First-principles data

hexagonal lanthanum aluminum oxide (space group #194) / HSE / unit cell volume (10 atoms) 134.8 Å³
Ag15Pt2Ir15S32 (space group P2/m) / r²SCAN / unit cell volume (64 atoms) 1249 Å³ / volume per atom 19.52 Å³